Crystal & Space group & Method & Remark & Total magnetic moment per formula unit [μB] \\
\hline
La$_{2}$Co$_{3}$Ge$_{3}$Si$_{2}$ & Ibam, no. 72 & PBE & another spin order may be lower & 0.69 \\
strontium hexafluorosilicate & Fm$\bar{3}$m, no. 225 & r2SCAN+rVV10 & - & 0.00 \\
NaZn$_{2}$GaSe$_{4}$ & R$\bar{3}$m, no. 166 & r2SCAN+rVV10 & - & 0.00 \\
CrBrI$_{2}$ & Ama2, no. 40 & HSE06 & not the ground state & 3.0 \\